{"formula": "tetragonal WNi6Zn", "sg": "#123", "xc": "PBEsol", "unit cell volume (8 atoms) [Å³]": 89.50}
{"formula": "MgCd2HgSe4", "sg": "Pmm2", "xc": "PBE", "unit cell volume [Å³]": 234.3, "number of formula units Z": 1, "volume per atom [Å³]": 29.28}